Calculated properties

[r2SCAN+rVV10] K3(O2)Br (space group P4/mmm): total spin moment = 0.00 μB/formula unit
[r²SCAN] Sr2Rh4GeBi3 (space group P-4m2): total spin moment = 0.47 μB/formula unit
[r²SCAN] Ga3Al2N5 (space group P21): total spin moment = 0.00 μB/formula unit
[r²SCAN] VOsO4 (space group I41md): total spin moment = 0.00 μB/formula unit